## SnGe2SiO8 (space group C2)
SevenNet-0 (machine-learned potential) results
cell volume V (24 atoms): 394.2 Å³
volume per atom: 16.42 Å³

## Hg1 Sn1 Te4 Tl2 (space group No. 121)
r2SCAN+rVV10 results
volume of the conventional unit cell (16 atoms): 520.8 Å³

## Hf1 N3 Nb1 Ti1 (space group No. 156)
DFT-PBE results
conventional cell volume: 64.43 Å³
number of atoms in the cell: 6

## Fe1 Ti4 Zn1 (space group No. 123)
DFT-HSE06 results
unit cell volume: 90.48 Å³
number of atoms in the cell: 6

## calcium squarate (CaC₄O₄) (space group No. 141)
DFT-HSE06 results
cell volume V: 491.1 Å³
number of formula units Z: 4

## C1 Cr1 Mo1 N1 (space group No. 156)
MACE-MPA-0 (machine-learned potential) results
unit cell volume: 36.96 Å³
number of formula units Z: 1

## Cs2 S3 Te1 Zn3 (space group No. 5)
r2SCAN+rVV10 results
unit cell volume: 993.6 Å³
number of formula units Z: 4

## Ni1 Si2 Zr2 (space group No. 71)
DFT-PBEsol results
volume of the unit cell (10 atoms): 156.4 Å³